{"formula": "KLiTcBr₆", "sg": "P-31c", "xc": "r2SCAN+rVV10", "EFG tensor eigenvalue V_zz for Br [×10²¹ V/m²]": 32.9, "Br-site field-gradient asymmetry parameter": 0.13, "Br NQCC (absolute value) [MHz]": 246, "frequency of the uppermost Br NQR line [MHz]": 123}
{"formula": "ScNi₄As₂", "sg": "P4₂/mnm", "xc": "r²SCAN", "EFG tensor eigenvalue V_zz for Sc [×10²¹ V/m²]": -1.21, "Sc-site field-gradient asymmetry parameter": 0.19, "Sc NQCC (absolute value) [MHz]": 6.41, "frequency of the uppermost Sc NQR line [MHz]": 1.37, "EFG tensor eigenvalue V_zz for Ni [×10²¹ V/m²]": -1.23, "Ni-site field-gradient asymmetry parameter": 0.12}
{"formula": "Sc2HfCu4Ge4", "sg": "Immm", "xc": "r²SCAN", "EFG tensor eigenvalue V_zz for Sc [×10²¹ V/m²]": 1.23, "Sc-site field-gradient asymmetry parameter": 0.10, "Sc NQCC (absolute value) [MHz]": 6.56, "frequency of the uppermost Sc NQR line [MHz]": 1.41, "EFG tensor eigenvalue V_zz for Hf [×10²¹ V/m²]": 6.53, "Hf-site field-gradient asymmetry parameter": 0.39}
{"formula": "NaSrCrO₄", "sg": "P2₁/m", "xc": "r2SCAN+U", "EFG tensor eigenvalue V_zz for Na [×10²¹ V/m²]": -1.05, "Na-site field-gradient asymmetry parameter": 0.73, "Na NQCC (absolute value) [MHz]": 2.65, "frequency of the uppermost Na NQR line [MHz]": 1.44, "EFG tensor eigenvalue V_zz for Sr [×10²¹ V/m²]": -6.18, "Sr-site field-gradient asymmetry parameter": 0.99}
{"formula": "Pb₂SmAl₃O₈", "sg": "Pn-3m", "xc": "r²SCAN", "EFG tensor eigenvalue V_zz for Pb [×10²¹ V/m²]": -43.7, "Pb-site field-gradient asymmetry parameter": 0.00, "EFG tensor eigenvalue V_zz for Al [×10²¹ V/m²]": -1.74, "Al-site field-gradient asymmetry parameter": 0.49, "Al NQCC (absolute value) [MHz]": 6.17, "frequency of the uppermost Al NQR line [MHz]": 1.77}
{"formula": "Sr5Co2N4", "sg": "P4/ncc", "xc": "r²SCAN", "EFG tensor eigenvalue V_zz for Co [×10²¹ V/m²]": -3.63, "Co-site field-gradient asymmetry parameter": 0.89, "Co NQCC (absolute value) [MHz]": 36.8, "frequency of the uppermost Co NQR line [MHz]": 7.22, "EFG tensor eigenvalue V_zz for N [×10²¹ V/m²]": 2.07, "N-site field-gradient asymmetry parameter": 0.55}
{"formula": "RbCdSb", "sg": "P63/mmc", "xc": "r2SCAN+rVV10", "EFG tensor eigenvalue V_zz for Sb [×10²¹ V/m²]": -17.9, "Sb-site field-gradient asymmetry parameter": 0.00, "Sb NQCC (absolute value) [MHz]": 235, "frequency of the uppermost Sb NQR line [MHz]": 70.5}
{"formula": "Hg₂PaF₆", "sg": "P-31m", "xc": "r²SCAN", "EFG tensor eigenvalue V_zz for F [×10²¹ V/m²]": 3.32, "F-site field-gradient asymmetry parameter": 0.30}
{"formula": "Ba₂CaCuNi₂F₁₄", "sg": "C2/c", "xc": "r2SCAN+U", "EFG tensor eigenvalue V_zz for Ni [×10²¹ V/m²]": -10.7, "Ni-site field-gradient asymmetry parameter": 0.39, "Ni NQCC (absolute value) [MHz]": 42.1, "frequency of the uppermost Ni NQR line [MHz]": 21.6}
{"formula": "Na2Pt3Ga", "sg": "R-3m", "xc": "r²SCAN", "EFG tensor eigenvalue V_zz for Na [×10²¹ V/m²]": -0.17, "Na-site field-gradient asymmetry parameter": 0.00, "Na NQCC (absolute value) [MHz]": 0.425, "frequency of the uppermost Na NQR line [MHz]": 0.212, "EFG tensor eigenvalue V_zz for Ga [×10²¹ V/m²]": -10.5, "Ga-site field-gradient asymmetry parameter": 0.00}
{"formula": "Na₅PbO₄", "sg": "Pmmn", "xc": "r²SCAN", "EFG tensor eigenvalue V_zz for Pb [×10²¹ V/m²]": -5.81, "Pb-site field-gradient asymmetry parameter": 0.54}
{"formula": "HfZrCo₂", "sg": "P4/mmm", "xc": "r²SCAN", "EFG tensor eigenvalue V_zz for Hf [×10²¹ V/m²]": 0.95, "Hf-site field-gradient asymmetry parameter": 0.00, "Hf NQCC (absolute value) [MHz]": 77.4, "frequency of the uppermost Hf NQR line [MHz]": 16.6, "EFG tensor eigenvalue V_zz for Zr [×10²¹ V/m²]": -0.51, "Zr-site field-gradient asymmetry parameter": 0.00}
{"formula": "LaY₃Mg₄", "sg": "P4/mmm", "xc": "r²SCAN", "EFG tensor eigenvalue V_zz for Mg [×10²¹ V/m²]": 0.35, "Mg-site field-gradient asymmetry parameter": 0.85, "Mg NQCC (absolute value) [MHz]": 1.67, "frequency of the uppermost Mg NQR line [MHz]": 0.454}
{"formula": "AlCm₃TiS₇", "sg": "P6₃", "xc": "r²SCAN", "EFG tensor eigenvalue V_zz for Al [×10²¹ V/m²]": -0.134, "Al-site field-gradient asymmetry parameter": 0.68, "Al NQCC (absolute value) [MHz]": 0.474, "frequency of the uppermost Al NQR line [MHz]": 0.132, "EFG tensor eigenvalue V_zz for Ti [×10²¹ V/m²]": -2.39, "Ti-site field-gradient asymmetry parameter": 0.54}
{"formula": "RbK₂VO₄", "sg": "I-42m", "xc": "r²SCAN", "EFG tensor eigenvalue V_zz for O [×10²¹ V/m²]": -1.64, "O-site field-gradient asymmetry parameter": 0.69, "O NQCC (absolute value) [MHz]": 1.01, "frequency of the uppermost O NQR line [MHz]": 0.282}
{"formula": "Li4Co2OF7", "sg": "Pc", "xc": "r2SCAN+U", "EFG tensor eigenvalue V_zz for O [×10²¹ V/m²]": 3.96, "O-site field-gradient asymmetry parameter": 0.63, "O NQCC (absolute value) [MHz]": 2.45, "frequency of the uppermost O NQR line [MHz]": 0.690}